Calculated properties

HfO2: monoclinic HfO2 with 1 C and 2 F added, structure 548c15 | PBEsol | E_rel (start = 0): -0.12 eV
Si: the Si(001) surface with 1 B, 2 P and 1 H added, structure 033cca | PBEsol | E_rel (start = 0): -0.27 eV